Computed values

When monoclinic Sr2SnF8 (strontium tin fluoride) [#8] is calculated with r²SCAN shifted to the HSE06 gap, the direct-transition absorption onset at α = 1 × 10⁴ cm⁻¹ is 6.81 eV, the calculated E_onset − Eg is 0.11 eV, the direct-transition absorption onset at α = 10 × 10⁴ cm⁻¹ is 7.43 eV, the linear absorption coefficient (direct transitions, 589 nm) is 0.00 per μm and the photovoltaic efficiency limit of a 0.5 μm film from direct optical transitions is 0.0 %. We ran DFT-r2SCAN on CdZnPBr [I212121] and found that its formation energy per atom is -0.5 eV atom⁻¹. We ran r²SCAN+rVV10 on triclinic C13H9NO4 [#2] and found that its convex hull distance ΔE_hull is 372 meV/atom, its cohesive energy per atom is 5.22 eV atom⁻¹ and its crystal density is 1.63 g/cm³. When a randomly substituted solid solution of As2Te1.889Se1.111 [#12] is calculated with r²SCAN+rVV10, the atomic volume is 28 Å³/atom. We ran SevenNet-l3i5 (machine-learned potential) on rhombohedral Co2NiGe2 (cobalt nickel germanide) [#160] (uniaxially strained by -0.8% along [11-20]) and found that its atomic volume is 12 Å³/atom. When hexagonal Mg2RhAl intermetallic [#194] is calculated with HISS, the atomic volume is 17 Å³/atom. We ran r²SCAN+rVV10 on Ga2GeO5 [Pnnm] and found that its crystal density is 4.98 g/cm³, its energy above the lowest-energy combination of other phases is 37 meV/atom and its cohesive energy per atom is 5.06 eV atom⁻¹. Experimentally, it has a density of 4.98 g/cm³. When monoclinic C3 Hf8 N4 [#12] is calculated with DFT-r2SCAN, the shear modulus is 174 GPa and the Young's modulus of elasticity is 422 GPa. When rhombohedral Sc2N (scandium nitride) [#166] is calculated with DFT-r2SCAN, the atomic volume is 16 Å³/atom. When rhombohedral LaMg3Bi3 intermetallic [#148] is calculated with r²SCAN + SOC (remark: The undoped crystal's own electrons and holes change the coefficient by 10 μV/K or more up to 10¹⁸ per cm³ at 600 K and up to 10¹⁹ at 900 K, and the second set's often at heavier doping and lower temperature too. Those values hang on the gap, and on giving electrons and holes the same relaxation time. r2SCAN usually makes a gap too narrow. HSE06 gives these bands a gap of 0.48 eV), the σaa/τ at zero doping and T = 300 K is 0.00015 ×10¹⁸ per Ω m s, the σaa/τ at zero doping and T = 600 K is 0.073 ×10¹⁸ per Ω m s, the σaa/τ at zero doping and T = 900 K is 0.67 ×10¹⁸ per Ω m s, the intrinsic electrical conductivity in the c direction divided by the relaxation time at 300 K is 0.00013 ×10¹⁸ per Ω m s, the intrinsic electrical conductivity in the c direction divided by the relaxation time at 600 K is 0.060 ×10¹⁸ per Ω m s and the intrinsic electrical conductivity in the c direction divided by the relaxation time at 900 K is 0.55 ×10¹⁸ per Ω m s. We ran DFT-r2SCAN on tetragonal NbMn4P2 (niobium manganese phosphide) [#136] and found that its interband ε2 at 0.5 eV is 78, its interband ε2 at 0.75 eV is 62, its interband ε2 at 1 eV is 42, its interband ε2 at 1.25 eV is 36, its interband ε2 at 1.5 eV is 30 and its interband ε2 at 2 eV is 22. When monoclinic Mn1 O16 P4 Sn3 [#6] is calculated with r²SCAN+U, the convex hull distance ΔE_hull is 100 meV/atom, the crystal density is 4.19 g/cm³ and the formation energy per atom including spin-orbit coupling is -2.188 eV atom⁻¹. We ran DFT-r2SCAN on LaCuS2 [P21/c] and found that its crystal density is 5.33 g/cm³, its energy above the lowest-energy combination of other phases is 12 meV/atom and its cohesive energy per atom is 5.13 eV atom⁻¹. In the lab, it shows a density of 5.29 g/cm³ (monoclinic, single crystal, directly measured density). When Ag2HgGeTe3S [Cm] is calculated with HSE06+D3, the calculated bandgap energy is 0.8 eV. When monoclinic Ni1 O10 P2 Ti2 [#14] (300 K) is calculated with r²SCAN+U, the lattice contribution to the thermal conductivity along a within one grain of size 100 nm is 4.4 W/m-K, the b-axis κph within one 100 nm crystallite is 4.0 W/m-K and the κL ∥ c (within one 100 nm grain) is 4.0 W/m-K. When monoclinic P1 Te4 Zr4 [#12] is calculated with r²SCAN+rVV10, the reflectivity at 450 nm is 41 %, the reflectivity at 550 nm is 47 %, the reflectivity at 633 nm is 49 % and the reflectivity at 650 nm is 49 %.